Simulation summary

| compound | symmetry | theory | result |
|---|---|---|---|
| Ra2CrNpO6 | Fm-3m | r2SCAN+U | sizes of spin moments (with spin-orbit coupling, Cr) 2.49 μB; sizes of spin moments (with spin-orbit coupling, Np) 1.67 μB; net spin moment (with spin-orbit coupling) 1.12 μB per formula unit |
| orthorhombic bismuth manganese trioxide | Pnma | r2SCAN+U | sizes of spin moments (with spin-orbit coupling, Mn) 3.40 μB |
| tetragonal V5WCr4 | P4/mmm | r²SCAN | sizes of spin moments (with spin-orbit coupling, Cr) 1.67 μB |
| monoclinic Pu3O5N | C2/c | r2SCAN+U | sizes of spin moments (with spin-orbit coupling, N) 0.42 μB; net spin moment (with spin-orbit coupling) 10.59 μB per formula unit |